Calculated properties

Formula  Space group  Case  Functional  Remark  Result
Ca2 Na1 O6 Os1  P21/c, monoclinic  -  r2SCAN  -  field gradient Vzz (Na) 0.89 ×10²¹ V/m²; field gradient's asymmetry (Na) 0.65; quadrupole coupling size (Na) 2.24 MHz; highest NQR line (Na) 1.20 MHz; field gradient Vzz (Ca) -2.62 ×10²¹ V/m²; field gradient's asymmetry (Ca) 0.92
P42/mnm ZnF2(110) on F-43m CdTe(110)  -  -  r²SCAN+rVV10  -  work of separation 0.668 J/m²; shortest distance across 2.29 Å; interface dipole 1.01 eV
LaCoSb  I41md  on the lattice of LaCoAs  r2SCAN  -  mean distance to the nearest neighbour 2.601 Å; mean distance from the Sb site to its 3 nearest neighbours 2.375 Å
Ga4 Pd1 Rh3 Y2  P-4m2, tetragonal  -  r2SCAN  -  permittivity at 633 nm (ε1) -4.3; permittivity at 633 nm (ε2) 13
Pd3Ag5  Cmmm  -  r2SCAN  -  calculated band gap 0.0 eV
S2 Sb2 Te1  R3m, rhombohedral  -  r²SCAN + SOC  The undoped crystal's own electrons and holes change the coefficient by 10 μV/K or more up to 10¹⁸ per cm³ at 600 K and up to 10¹⁹ at 900 K, and the second set's often at heavier doping and lower temperature too. Those values hang on the gap, and on giving electrons and holes the same relaxation time. r2SCAN usually makes a gap too narrow. HSE06 gives these bands a gap of 0.70 eV  undoped Seebeck coefficient (c, 300 K) 503 μV/K; undoped Seebeck coefficient (c, 600 K) 364 μV/K; undoped Seebeck coefficient (c, 900 K) 313 μV/K
Mg1 Mn8 O30 Si10  P1, triclinic  -  r²SCAN+U shifted to the HSE06 gap  -  calculated onset above band gap 0.60 eV; onset of direct absorption at 10 per μm 6.33 eV; direct absorption at 589 nm 0.00 per μm; efficiency of an ideal solar cell 0.5 μm thick by direct absorption 11.7 %
In2 O5 P1  P-1, triclinic  N_{O} defect, on the 2i (0.21, 0.18, 0.71) site  HSE06  further charges may be stable  transition level above valence band (+1/-1) 1.16 eV; transition level below conduction band (+1/-1) 2.18 eV
WNi9Sn2  P4/mmm  -  HSE03  -  density of states within about 0.4 eV of the Fermi level 0.599 states/eV per atom
Ti27CuP16  Cm  -  r2SCAN  -  mean Bader charge (Ti) 1.15 e; mean Bader charge (Cu) -0.24 e; mean Bader charge (P) -1.92 e
Au1 Co1 F6  P-1, triclinic  -  r²SCAN+U+rVV10  -  electron mass within layers 2.0 m_e; electron density of states mass 3.5 m_e; effective density of conduction states at 300 K 1.6e+20 per cm³; distance to the next conduction band of its spin 0.35 eV; hole mass 3.4 m_e; hole mass within layers 27 m_e
Ge1 Hf1 Nb1  Pnma, orthorhombic  -  r2SCAN  -  electrons per atom (filled shells, Hf 5d) 3.0; band centre from the Fermi level (filled shells, Hf 5d) -1.92 eV; electrons per atom (filled shells, Nb 4d) 4.3; band centre from the Fermi level (filled shells, Nb 4d) -1.81 eV; electrons per atom (filled shells, Ge 4s) 1.2; band centre from the Fermi level (filled shells, Ge 4s) -9.16 eV